r2SCAN+rVV10 run on WOCl4 (I4, tetragonal), calculated at 300 K finished: median free path (heat carriers) = 8.2 nm, median speed (heat carriers) = 2.0 km/s, median lifetime (heat carriers) = 3.4 ps